Compound; Case; Method; Remark; Result
BeP2 (110) (C2/c) covered by Au (111) (Fm-3m); -; r2SCAN+rVV10 with HSE06 band edges; this method failed a lab check: a barrier's change between two metals on one substrate; "electron barrier 0.88 eV; hole barrier 0.67 eV"
Fe (110)/Si2N2O (110) interface; -; r2SCAN+rVV10 with HSE06 band edges; -; electron barrier 3.67 eV
BaCu2Se2 (100) (Pnma) covered by Ti3AlC (100) (Pm-3m); -; r2SCAN+rVV10 with HSE06 band edges; this method failed a lab check: a barrier's change between two metals on one substrate; "electron barrier 0.62 eV; hole barrier 1.07 eV"
CoAl (110)/BP (110) interface; -; r2SCAN+rVV10 with HSE06 band edges; -; electron barrier 1.13 eV
BN (0001) (P63/mmc) covered by Gd2BiO2 (101) (I4/mmm); -; r2SCAN+rVV10 with HSE06 band edges; "this method failed a lab check: a barrier's change between two metals on one substrate; 4f levels left out"; "electron barrier 2.12 eV; hole barrier 3.39 eV"
RbCaF3 (100) (Pm-3m) covered by Sb2Te (0001) (P-3m1); -; r2SCAN+rVV10 with HSE06 band edges; this method failed a lab check: a barrier's change between two metals on one substrate; "electron barrier 5.01 eV; hole barrier 3.70 eV"
NdScO3 (100) (Pnma) covered by CoPt (001) (P4/mmm); -; r2SCAN+rVV10 with HSE06 band edges; "this method failed a lab check: a barrier's change between two metals on one substrate; 4f levels left out"; "electron barrier 2.33 eV; hole barrier 3.79 eV"
1L-Sb2Te3 contacted by Ni (111); -; r2SCAN+rVV10 with HSE06 band edges; this method failed a lab check: a barrier's change between two contacts, against spectra; "electron barrier -0.232 eV; hole barrier 0.966 eV"
S_Si at the B-type NiSi2/Si(111) interface; incorporated dose: 1.95x10^14 at/cm2; r2SCAN; "a lone dopant may differ; an idealized interface; this method failed its lab check"; "electron barrier 0.32 eV; hole barrier 0.46 eV"
Pt2Si/AlP (110) metal-semiconductor junction; -; r2SCAN with HSE06 band edges; "this method failed a lab check: a barrier's change between two contacts on one III–V crystal; this method failed a lab check: a barrier's change between two nitrides or other such compounds on Si or Ge"; "electron barrier 0.90 eV; hole barrier 1.36 eV"
SnF3 (100) (Fm-3m) covered by TaP (101) (I41md); -; r2SCAN+rVV10 with HSE06 band edges; this method failed a lab check: a barrier's change between two metals on one substrate; "electron barrier 1.31 eV; hole barrier 2.66 eV"
Ba2ZrO4 (001) (I4/mmm) covered by TaN (100) (Fm-3m); -; r2SCAN+rVV10 with HSE06 band edges; this method failed a lab check: a barrier's change between two metals on one substrate; "electron barrier 0.155 eV; hole barrier 4.45 eV"
Hf(0001) on CaF2(110) (fluorite structure); -; r2SCAN+rVV10 with HSE06 band edges; -; electron barrier 2.84 eV
Tl (0001)/AlF3 (10−10) interface; -; r2SCAN+rVV10 with HSE06 band edges; -; electron barrier 1.38 eV
CoAsS (010) (Pca21) covered by NiGe (001) (Pnma); -; r2SCAN+rVV10 with HSE06 band edges; this method failed a lab check: a barrier's change between two metals on one substrate; "electron barrier 0.75 eV; hole barrier 1.03 eV"
AuGa on Ge(111); -; r2SCAN with HSE06 band edges; this method failed its lab check; "electron barrier 0.75 eV; hole barrier -0.10 eV"